Q: What does r2SCAN give for monoclinic Li₂CrOF₅ (Cm)?
A: The total magnetic moment per atom is 0.11 μB/atom.

Q: What does rev-vdW-DF2 give for triclinic AuPS₄ (P-1)?
A: The total magnetic moment per atom is 0.00 μB/atom.